Simulation summary

monoclinic Y2Ru2Ga3 in C2/m
functional: r²SCAN
average Ru-site bond length (10 nearest neighbors): 2.787 Å